Simulation summary

We ran r2SCAN on RbNd₂CuS₄ (Cmcm) and found that its isochoric heat capacity (50 K) is 67.2 J/(mol K), its isochoric heat capacity (100 K) is 128.8 J/(mol K), its isochoric heat capacity (200 K) is 174.4 J/(mol K), its isochoric heat capacity (298 K) is 187.2 J/(mol K), its isochoric heat capacity (600 K) is 196.8 J/(mol K) and its isochoric heat capacity (1000 K) is 198.4 J/(mol K).

We ran r2SCAN+U on LaCuFeO₄(O₂) (P1) and found that its isochoric heat capacity (50 K) is 36.9 J/(mol K), its isochoric heat capacity (100 K) is 85.5 J/(mol K), its isochoric heat capacity (200 K) is 145.8 J/(mol K), its isochoric heat capacity (298 K) is 176.4 J/(mol K), its isochoric heat capacity (600 K) is 208.8 J/(mol K) and its isochoric heat capacity (1000 K) is 217.8 J/(mol K).